First-principles data

DFT (LDA) run on Pb2SSe [I41/amd] finished: lowest q = 0 optical phonon frequency ν_opt (minus sign if imaginary) = 39.83 cm^-1
r²SCAN+rVV10 with HSE06 band edges run on R-3m Al4C3(0001) on I4/mmm Bi2O2Te(112) finished: VBO (Al4C3 relative to Bi2O2Te) = -0.38 eV
r²SCAN+U+rVV10 run on Bi3Mn2O6Cl [P2/c] finished: volume per atom = 17.2 Å^3/atom
DFT-r2SCAN run on monoclinic AgMg3(CO3)4 [#5], at 600 K finished: lattice contribution to the thermal conductivity along a within one grain of size 100 nm = 1.9 W/mK, single-grain lattice thermal conductivity κl (b axis, 100 nm grain) = 1.8 W/mK, phonon thermal conductivity in the c direction inside one 100 nm grain = 2.2 W/mK
r²SCAN+D3(BJ) run on tetragonal BeAgVO4 [#82] (remark: without LO-TO splitting) finished: highest phonon wavenumber at q = 0 (without LO–TO splitting) = 907 cm^-1
DFT-r2SCAN run on orthorhombic MnAuGa [#71] finished: average Bader volume per Mn atom = 12.3 Å³, average Bader volume per Au atom = 21.9 Å³, average Bader volume per Ga atom = 14.6 Å³
DFT-r2SCAN run on cubic La2Rh3Bi2 [#199] finished: heat of formation = -0.78 eV/atom
MGGAC run on orthorhombic Mg2GeO4 [#70] finished: conduction-band effective mass = 0.36 m0
r²SCAN+rVV10 run on K3Nb2Se11 [P21/c] finished: average K Bader charge = 0.83 e, average Nb Bader charge = 1.71 e, average Se Bader charge = -0.54 e
r²SCAN+rVV10 run on monoclinic HfTiS4 [#12] finished: minimum titanium–sulfur bond distance d_min = 2.44 Å, minimum hafnium–sulfur bond distance d_min = 2.52 Å
r²SCAN+rVV10 run on Sr3P2O8 (0001) covered by GaP (110) finished: W_sep = 0.27 J/m², shortest nearest-neighbour distance across the interface = 3.17 Å, interfacial dipole = 0.45 eV
DFT-PBEsol run on monoclinic YSc2In3Se6 [#12] (remark: doubtful: it relaxed to a cell whose proportions differ from the given one's by over 8%) finished: bulk modulus = 46 GPa
DFT-r2SCAN run on rhombohedral Hf3Cd2N2 [#166] finished: D_calc = 11.82 g/cm^3, E_compound − E_competing phases = 59 meV/atom, E_coh = 5.49 eV/atom, total density of states (TDOS) at EF = 0.43 per eV per atom
DFT-r2SCAN run on tetragonal GdNiSb2 [#129] finished: N(EF) = 0.55 per eV per atom
vdW-DF run on hexagonal Ni2SnSb [#187], (11-20) slab, 3.9 Å film finished: work function = 4.37 eV
DFT-r2SCAN run on Nb5Ga2As [I4/mcm] finished: number of 4s electrons per arsenic atom in filled states = 1.4, normalized first moment of the occupied As 4s projected density of states about EF = -12.32 eV, number of 4p electrons per arsenic atom in filled states = 3.5, normalized first moment of the occupied As 4p projected density of states about EF = -4.58 eV